First-principles data

Task: estimate the GFN1-xTB (tight binding) result for diamond-cubic Ge [Fd-3m].
Answer: unit cell volume 195.2 Å³, number of atoms in the cell 8 and volume per atom 24.40 Å³

Task: estimate the rSCAN result for HfCo3B [Pm-3m, #221].
Answer: unit cell volume 56.02 Å³ and number of formula units Z 1

Task: estimate the MACE-MPA-0 (machine-learned potential) result for defect chalcopyrite CdGa2S4.
Answer: unit cell volume 330.6 Å³, number of atoms in the cell 14 and volume per atom 23.61 Å³

Q: What does LDA give for PdAu [Pm-3m, #221]?
A: The unit cell volume (Z = 1) is 30.78 Å³.

Task: estimate the r2SCAN+rVV10 result for CsNd12Co12Si12 [Cmmm, #65].
Answer: unit cell volume 1647 Å³ and number of atoms in the cell 74

Q: What does HSE06 give for BaAu4ZnIn [I-4m2, #119]?
A: The unit cell volume is 299.7 Å³ and the number of formula units Z is 2.

Q: What does PBEsol give for Pd2Pt [P-1]?
A: The unit cell volume is 88.07 Å³, the number of atoms in the cell is 6 and the volume per atom is 14.68 Å³.

Q: What does SOGGA give for Hg2Ag3 [C2/m, #12]?
A: The unit cell volume (10 atoms) is 180.3 Å³.